DFT results

With HSE06, we obtain for V(PO₄)F (vanadium fluorophosphate) in No. 15 a magnitude of the largest V magnetic moment within atomic spheres of 0.80 μ_B.

Calculations on holes in the valence band of arsenopyrite-type RuSbTe in No. 14 with r2SCAN + spin-orbit coupling (remark: The undoped crystal's own electrons and holes change the coefficient by 10 μV/K or more up to 10¹⁸ per cm³ at 600 K and up to 10¹⁹ at 900 K, and the second set's often at heavier doping and lower temperature too. Those values hang on the gap, and on giving electrons and holes the same relaxation time. r2SCAN usually makes a gap too narrow. HSE06 gives these bands a gap of 1.05 eV) yield a Seebeck coefficient α for a doping density of 1e+18/cm³ at 600 K of 574 μV K⁻¹, a Seebeck coefficient α for a doping density of 1e+19/cm³ at 600 K of 446 μV K⁻¹, a Seebeck coefficient α for a doping density of 1e+20/cm³ at 600 K of 255 μV K⁻¹ and a Seebeck coefficient α for a doping density of 1e+21/cm³ at 600 K of 120 μV K⁻¹.

Calculations on Ga₃AgLa₃Ge₂ in No. 189 with r²SCAN yield an unscreened Drude ħω_p of 2.70 eV, a lowest principal unscreened plasma frequency of 2.49 eV, a lowest plasmon excitation energy of 12.85 eV, a plasmonic quality factor −ε1/ε2 at 633 nm of 0.04, a solar-weighted absorptance of an optically thick sample of 41 % and a luminous transmittance of a 10 nm thick film of 17 %.

Calculations on YKS₂ in No. 166 with GGA-PBEsol yield a lattice parameter along the a axis of 3.995 angstrom, a ρ_calc of 3.186 g/cc, a ⟨dNN⟩ of 2.841 angstrom and a mean interatomic distance between yttrium and its 6 nearest neighbouring atoms of 2.738 angstrom. Measurements on it find a = 4.022, c = 21.856 Å (NaFeO2 type).

With r²SCAN, we obtain for MnU₂C₃ in No. 71 an average volume per atom of 13 A^3/atom.

Calculations on MoTiTaS₆ in No. 156 with r2SCAN+D3(BJ) yield an average volume per atom of 19 A^3/atom.

Calculations on electrons in Ca3Ga4O9 in Cmm2 with r2SCAN + spin-orbit coupling yield a maximum PF/τ at 300 K of 2.5 ×10¹⁰ W/(m K² s), a maximum PF/τ at 600 K of 7.0 ×10¹⁰ W/(m K² s) and a maximum PF/τ at 900 K of 12 ×10¹⁰ W/(m K² s).

Calculations on Si vacancy in AgGaSiSe4 in I-4 (in the growth that favours it most) with r2SCAN+rVV10 with HSE06 band edges (remark: further charges may be stable) yield a defect formation energy E^f for a mid-gap Fermi level of 2.22 eV.

With r²SCAN, we obtain for β-zinc diphosphide a max. phonon frequency of 468 cm⁻¹, a ⟨ωph⟩ of 267 cm⁻¹, a Debye temperature from the mean phonon frequency of 511 K, a maximum phonon gap width Δω_max of 25 cm⁻¹, an E_ZPE of 49.6 meV atom⁻¹ and a mass-specific isochoric heat capacity at 298 K of 0.502 J g⁻¹ K⁻¹. Measurements on it find a Debye temperature of 288 K (β, monoclinic).

Calculations on Zn3MnO4 in I-42m with r2SCAN + spin-orbit coupling yield a magnetocrystalline anisotropy constant of 0.025 MJ/m³ and a MCA energy of 0.015 meV per magnetic atom.

With r2SCAN+rVV10 with HSE06 band edges, we obtain for the InTe(110) (Fm3̄m)/KAuO₂(011) (Pmmm) interface (remark: this method failed a lab check: a barrier's change between two metals on one substrate) an n-type Schottky barrier height of 0.562 eV and a p-type Schottky barrier height of 2.34 eV.

Calculations on ZnHg₂Se₃ in No. 9 with r2SCAN+rVV10 yield a ⟨ωph⟩ of 119 cm⁻¹, a Debye temperature from the mean phonon frequency of 228 K, a maximum phonon gap width Δω_max of 8 cm⁻¹, an E_ZPE of 22.1 meV atom⁻¹ and a mass-specific isochoric heat capacity at 298 K of 0.205 J g⁻¹ K⁻¹.